Calculated properties

## Pd₆AuBi₂ [C2/m, No. 12]
r2SCAN meta-GGA results
unit cell volume (18 atoms): 314.5 Å³

## Zn2InO4 [P-1]
r2SCAN meta-GGA results
unit cell volume (Z = 8): 726.9 Å³

## VNb2TaC4 [Pmmm]
r2SCAN-L results
unit-cell volume (Z = 1): 86.25 Å³

## Ta₂RhSi₂ [P4/mbm, No. 127]
PET-OMat-S (machine-learned potential) results
remark: doubtful: it relaxed to a cell whose proportions differ from the given one's by over 8%
unit cell volume: 151.8 Å³
number of atoms in the cell: 10